Computed values

Task: estimate the r2SCAN result for a (100)-oriented cubic Mg₆MnS₈ surface [Fm3̄m] (outermost layer Mg₂MnS₄, subsurface S and, on the other side, outermost layer S, subsurface Mg₄S₂).
Answer: surface energy averaged over both terminations 0.49 J/m^2, depth of empty surface states below the conduction band minimum 0.26 eV and isotropic part of the mean tensile surface stress 1.3 N/m

Task: estimate the r2SCAN result for the (0001) surface of Sr2Pd3Ge [R-3m] (ending in Ge over Sr and, on the other side, ending in Sr over 3 Pd).
Answer: surface energy averaged over both terminations 0.71 J/m^2 and isotropic part of the mean tensile surface stress 2.6 N/m

Q: What does r2SCAN give for a (001)-oriented monoclinic W₃Mo surface [P2/m] (outermost layer Mo, subsurface W and, on the other side, outermost layer W, subsurface W and W)?
A: The surface energy averaged over both terminations is 3.48 J/m^2 and the isotropic part of the mean tensile surface stress is 3.4 N/m.

Q: What does r2SCAN give for the (001) surface of Y4TiO4Se4 [C2/m] (ending in Se over Ti and, on the other side, ending in O over 2 Y)?
A: The surface energy averaged over both terminations is 0.65 J/m^2, the height of occupied surface states above the valence-band maximum (VBM) is 0.24 eV and the isotropic part of the mean tensile surface stress is 0.7 N/m.

Task: estimate the r2SCAN result for a (100)-oriented Cu3Au-type Pt₃Sn surface (outermost layer PtSn, subsurface 2 Pt and, on the other side, outermost layer 2 Pt, subsurface PtSn).
Answer: surface energy averaged over both terminations 1.81 J/m^2 and isotropic part of the mean tensile surface stress 2.6 N/m

Task: estimate the r2SCAN result for a (101̄0)-oriented trigonal LaMgPd₂Ge₂ surface [P3̄m1] (outermost layer a half-occupied layer of LaMg, subsurface PdGe).
Answer: surface energy averaged over both terminations 1.38 J/m^2 and isotropic part of the mean tensile surface stress 0.7 N/m

Q: What does r2SCAN give for the (10-10) surface of Sr5(PO4)3Cl [P63/m] (ending in half a plane of Sr over 2 O and, on the other side, ending in half a plane of Sr over O)?
A: The surface energy averaged over both terminations is 0.96 J/m^2, the height of occupied surface states above the valence-band maximum (VBM) is 0.81 eV, the depth of empty surface states below the conduction band minimum is 1.59 eV and the isotropic part of the mean tensile surface stress is -0.1 N/m.

Q: What does r2SCAN give for a (201̄)-oriented monoclinic NiV₄S₈ surface [C2/m] (outermost layer S, subsurface 2 S, S and 3 V and, on the other side, outermost layer Ni, subsurface S, 2 S, S and V)?
A: The surface energy averaged over both terminations is 0.41 J/m^2 and the isotropic part of the mean tensile surface stress is -0.2 N/m.